Computed values

AgGaOS (#14) by DFT-r2SCAN => electron effective mass 0.32 m_0
NaFeS2 (#12) by r2SCAN+rVV10 => electron effective mass 5.40 m_0
C7H8MnN4O3 (P-1) by r2SCAN+rVV10 => electron effective mass 2.90 m_0
IrAsS (#31) by vdW-DF-C09 => electron effective mass 0.52 m_0
Tl2SrTa2O7 (#139) by DFT-r2SCAN => electron effective mass 0.47 m_0
calcite-type cadmium carbonate by DFT-r2SCAN => electron effective mass 0.59 m_0
PbBeSi2O6 (#15) by DFT-r2SCAN => electron effective mass 1.30 m_0
CsYCdTe3 (#63) by r2SCAN+rVV10 => electron effective mass 0.60 m_0
LiC2N2Br (#12) by TASK => electron effective mass 2.45 m_0
MgVF4 (#65) by r2SCAN+U => electron effective mass 0.55 m_0
XeF3 (#14) by r2SCAN+rVV10 => electron effective mass 2.40 m_0
CsHgIBr2 (#11) by r2SCAN+rVV10 => electron effective mass 0.50 m_0
Rb2NbMnF6 (#225) by DFT-PBEsol => electron effective mass 0.47 m_0
ordered Sn0.625Ge0.375O (#99), +1.5% biaxial strain in the (001) plane, other dimensions held by DFT (LDA) => electron effective mass 0.26 m_0
LuSF (#166), +3.38% shear strain between [0001] and [11-20] by r2SCAN+D3(BJ)-ATM (remark: doubtful) => electron effective mass 0.54 m_0
MgHg4Zn3S8 (#156) by GAM => electron effective mass 0.13 m_0
Ba3PbO4 (#65) by DFT-r2SCAN (remark: doubtful) => electron effective mass 0.60 m_0
B2 barium sulfide by r2SCAN+rVV10 => electron effective mass 0.45 m_0
C4H10 (P21/c), at 2 GPa by DFT-PBEsol => electron effective mass 1.82 m_0
Cs5HI4 (#79) by r2SCAN+rVV10 => electron effective mass 0.84 m_0
Rb2TlGaBr4 (P2/m) by r2SCAN+rVV10 => electron effective mass 0.49 m_0
PbGeO3 (Pm-3m) by DFT-r2SCAN => electron effective mass 0.18 m_0
Rb2MgCdBi2 (#115) by r2SCAN+rVV10 => electron effective mass 0.08 m_0
C2H5O3Re (#14), at 1.5 GPa by SG4 (remark: doubtful) => electron effective mass 5.39 m_0
magnesium niobate (MgNb2O6) (#14) by DFT-r2SCAN => electron effective mass 2.10 m_0
Hf2MoWO10 (#6) by SCAN => electron effective mass 0.97 m_0
CsGeF3 (#161) by DFT-r2SCAN => electron effective mass 0.81 m_0
Na2BiInSe4 (P2/m) by r2SCAN+rVV10 => electron effective mass 0.24 m_0
CsLiPbCl6 (P312) by r2SCAN+rVV10 => electron effective mass 2.10 m_0
Ba2MgBi2 (#36), -2.4% uniaxial strain along [010] by DFT-r2SCAN => electron effective mass 0.13 m_0
ordered Mg0.4Zn0.6O (#119) by DFT-PBEsol => electron effective mass 0.24 m_0
(H3O)AsF6 (#2) by r2SCAN+rVV10 => electron effective mass 0.79 m_0